DFT results

MgTi5In2 [Amm2] | r2SCAN meta-GGA | worst-axis ρ0λ: 56.2 ×10⁻¹⁶ Ω m² | spin polarization P of the electric current: -15 %
CoTeSe2 [C2/m] | r2SCAN meta-GGA | worst-axis ρ0λ: 42.3 ×10⁻¹⁶ Ω m²
SrLaSi3 [Cmcm] | r2SCAN meta-GGA | worst-axis ρ0λ: 52.7 ×10⁻¹⁶ Ω m²
orthorhombic ZrIrAl [Pnma] | r2SCAN meta-GGA | worst-axis ρ0λ: 25.2 ×10⁻¹⁶ Ω m²
tetragonal Nb2PtSn [P4/mmm] | r2SCAN meta-GGA | worst-axis ρ0λ: 20.4 ×10⁻¹⁶ Ω m²
orthorhombic La5Al2Se2 [Cmce] | r²SCAN+rVV10 | worst-axis ρ0λ: 31.3 ×10⁻¹⁶ Ω m² | spin polarization P of the electric current: 0.0 %
tetragonal CaLa4Te5 [I4/m] | r²SCAN+rVV10 | worst-axis ρ0λ: 22.9 ×10⁻¹⁶ Ω m²
orthorhombic MoPd5Pt2 [Pbam] | r2SCAN meta-GGA | worst-axis ρ0λ: 17.9 ×10⁻¹⁶ Ω m²
orthorhombic SrPdAl [Pnma] | r2SCAN meta-GGA | worst-axis ρ0λ: 37.8 ×10⁻¹⁶ Ω m²
monoclinic AuSc4TeSe2 [P2/m] | r2SCAN meta-GGA | worst-axis ρ0λ: 33.8 ×10⁻¹⁶ Ω m²
hexagonal V2CSe [P63/mmc] | r2SCAN meta-GGA | worst-axis ρ0λ: 36.3 ×10⁻¹⁶ Ω m²
trigonal Ni25Si9 [P-3] | r2SCAN meta-GGA | worst-axis ρ0λ: 25.2 ×10⁻¹⁶ Ω m²
Ti2RhPt [C2/m] | r2SCAN meta-GGA | worst-axis ρ0λ: 10.3 ×10⁻¹⁶ Ω m²
CaRu2SiP [I4mm] | r2SCAN meta-GGA | worst-axis ρ0λ: 15.8 ×10⁻¹⁶ Ω m²
CrPd2Pt5 [I4/mmm] | r2SCAN meta-GGA | worst-axis ρ0λ: 11.2 ×10⁻¹⁶ Ω m²
orthorhombic Sr2Zn3Ga [Fmmm] | r2SCAN meta-GGA | worst-axis ρ0λ: 26.1 ×10⁻¹⁶ Ω m²
tetragonal CaPd2Ag [P4/mmm] | r2SCAN meta-GGA | worst-axis ρ0λ: 16.3 ×10⁻¹⁶ Ω m²
orthorhombic Tm2Pt [Pnma] | r2SCAN meta-GGA | worst-axis ρ0λ: 39.2 ×10⁻¹⁶ Ω m²
orthorhombic VNi5Rh6 [Immm] | r2SCAN meta-GGA | worst-axis ρ0λ: 9.90 ×10⁻¹⁶ Ω m² | spin polarization P of the electric current: -3 %
monoclinic La5Co2 [C2/c] | r2SCAN meta-GGA | worst-axis ρ0λ: 46.0 ×10⁻¹⁶ Ω m²
BaMgPt2In [I-4m2] | r2SCAN meta-GGA | worst-axis ρ0λ: 18.2 ×10⁻¹⁶ Ω m²
BaPt2Zn3 [C2/m] | r2SCAN meta-GGA | worst-axis ρ0λ: 51.3 ×10⁻¹⁶ Ω m²
monoclinic Ca2Mg3Ir2Ga [Cm] | r2SCAN meta-GGA | worst-axis ρ0λ: 29.0 ×10⁻¹⁶ Ω m²
La2PdAu [Amm2] | r2SCAN meta-GGA | worst-axis ρ0λ: 14.1 ×10⁻¹⁶ Ω m²